DFT results

DFT (r2SCAN) gives AlPtNiZr (space group F-43m, cubic) a C<sub>abs</sub>/V of a small sphere in water (400–700 nm) of 14 μm²/μm³ and a C<sub>abs</sub>/V of a small sphere in water (700–1350 nm) of 10 μm²/μm³.

DFT (r2SCAN) predicts that PtPd<sub>4</sub> (space group I4/m, tetragonal) has a C<sub>abs</sub>/V of a small sphere in water (400–700 nm) of 13 μm²/μm³ and a C<sub>abs</sub>/V of a small sphere in water (700–1350 nm) of 2.6 μm²/μm³.

r2SCAN+rVV10 predicts that Cu<sub>2</sub>GeTe<sub>2</sub>Se (space group Cmc2<sub>1</sub>, orthorhombic) has a C<sub>abs</sub>/V of a small sphere in water (400–700 nm) of 11 μm²/μm³ and a C<sub>abs</sub>/V of a small sphere in water (700–1350 nm) of 4.5 μm²/μm³.

DFT (r2SCAN) gives ErZnGa (space group P63mc) a C<sub>abs</sub>/V of a small sphere in water (400–700 nm) of 15 μm²/μm³ and a C<sub>abs</sub>/V of a small sphere in water (700–1350 nm) of 2.6 μm²/μm³.